{"formula": "monoclinic SnO2", "sg": "P21", "xc": "SevenNet-0 (machine-learned potential)", "volume of the unit cell (Z = 4) [Å³]": 266.0, "volume per atom [Å³]": 22.17}
{"formula": "triclinic C6H5FN2", "sg": "P-1", "xc": "HSE06+D3", "cell volume (Z = 2) [Å³]": 291.2, "volume per atom [Å³]": 10.40}
{"formula": "orthorhombic Li4RbCsAsP", "sg": "Pmm2", "xc": "DFT-HSE06", "volume of the unit cell [Å³]": 200.8, "number of formula units Z": 1}
{"formula": "PbCdTe2", "sg": "R-3m", "xc": "DFT-PBEsol", "conventional cell volume (hexagonal axes, 12 atoms) [Å³]": 361.1}
{"formula": "Ge3Si3N8", "sg": "R3", "xc": "DFT-r2SCAN", "cell volume V (hexagonal axes) [Å³]": 436.8, "number of formula units Z": 3}
{"formula": "cubic Hf3MgC", "sg": "Pm-3m", "xc": "DFT-r2SCAN", "unit cell volume (5 atoms) [Å³]": 92.43}
{"formula": "tetragonal Mg2SrBaSi2", "sg": "P4mm", "xc": "DFT-PBEsol", "cell volume (6 atoms) [Å³]": 157.8}
{"formula": "orthorhombic perovskite CoCaO3", "xc": "DFT-r2SCAN", "volume of the unit cell [Å³]": 210.0, "number of atoms in the cell": 20}
{"formula": "orthorhombic TiHf3O8", "sg": "Immm", "xc": "DFT-PBEsol", "cell volume V (24 atoms) [Å³]": 286.4, "volume per atom [Å³]": 11.93}
{"formula": "orthorhombic Pu2ThN4", "sg": "Cmcm", "xc": "DFT-r2SCAN", "unit-cell volume (28 atoms) [Å³]": 427.8, "volume per atom [Å³]": 15.28}
{"formula": "cubic BiPt3", "sg": "Pm-3m", "xc": "DFT-r2SCAN", "volume of the conventional unit cell [Å³]": 71.00, "number of formula units Z": 1, "volume per atom [Å³]": 17.75}
{"formula": "tetragonal Ni3Pt2Fe", "sg": "P4/mmm", "xc": "PET-OMat-S (machine-learned potential)", "unit-cell volume (Z = 1) [Å³]": 76.28}
{"formula": "trigonal ZnMgAsF", "sg": "P3m1", "xc": "DFT-PBEsol", "unit-cell volume (4 atoms) [Å³]": 81.24, "volume per atom [Å³]": 20.31}
{"formula": "orthorhombic NaCsC2", "sg": "Pmmn", "xc": "PET-OMat-S (machine-learned potential)", "unit cell volume [Å³]": 193.0, "number of formula units Z": 2}
{"formula": "Sr2RuFeO6", "sg": "P4/mmm", "xc": "revPBE+U", "remark": "doubtful", "conventional cell volume [Å³]": 127.7, "number of formula units Z": 1, "volume per atom [Å³]": 12.77}
{"formula": "Cu2ZnSiTe2S2", "sg": "C2", "xc": "r2SCANh", "cell volume V (Z = 2) [Å³]": 350.1}
{"formula": "monoclinic Ca5P8", "sg": "C2/m", "xc": "r2SCAN+rVV10", "volume of the conventional unit cell (Z = 2) [Å³]": 578.2}
{"formula": "tetragonal YLaO2Te", "sg": "I4mm", "xc": "r2SCAN+rVV10", "cell volume (10 atoms) [Å³]": 205.2}
{"formula": "trigonal MoAl5N4", "sg": "P3m1", "xc": "DFT-r2SCAN", "volume of the conventional unit cell (10 atoms) [Å³]": 117.2}
{"formula": "hexagonal Co6MgAs4", "sg": "P-6m2", "xc": "BEEF-vdW", "cell volume V [Å³]": 144.0, "number of atoms in the cell": 11, "volume per atom [Å³]": 13.09}
{"formula": "Ba2Bi2OSe4", "sg": "C2/m", "xc": "DFT-r2SCAN", "unit-cell volume (Z = 4) [Å³]": 1120}
{"formula": "cubic NbTl3Te4", "sg": "I-43m", "xc": "DFT-HSE06", "unit cell volume (16 atoms) [Å³]": 591.5}
{"formula": "monoclinic Ni2K2TeO6", "sg": "C2/m", "xc": "r2SCAN+U", "unit-cell volume (Z = 2) [Å³]": 298.3, "volume per atom [Å³]": 13.56}
{"formula": "Sb2B3N3P2", "sg": "R3m", "xc": "r2SCAN+rVV10", "unit cell volume (hexagonal axes) [Å³]": 361.0, "number of formula units Z": 3}